DFT results

Q: What does r2SCAN+rVV10 give for the Fd3̄m ZnGa₂O₄(100)/Fd3̄m Ge(110) interface, fit 3?
A: The minimum interfacial distance is 1.80 Å and the interface dipole potential is 0.866 eV.